With HSEsol, we obtain for CuV2S4 (Imm2) (P = 10 GPa) a N(E) within ~0.2 eV of EF of 0.419 states/eV per atom.
With r2SCAN, we obtain for VAgS2 (P63/mmc) a logarithmic volume derivative of the magnetic moment of 6.48 and a bulk modulus under hydrostatic loading of 63.7 GPa.
With r2SCAN + spin-orbit coupling, we obtain for holes in La3NS3 (Pnma) a thermoelectric power at 300 K and a carrier density of 1e+18 cm⁻³ of 635 μV/K, a thermoelectric power at 300 K and a carrier density of 1e+19 cm⁻³ of 436 μV/K, a thermoelectric power at 300 K and a carrier density of 1e+20 cm⁻³ of 240 μV/K and a thermoelectric power at 300 K and a carrier density of 1e+21 cm⁻³ of 80 μV/K.
Calculations on spinel Rh2CuS4 (Fd-3m) with r2SCAN yield a net magnetization of 0.00 μB per atom.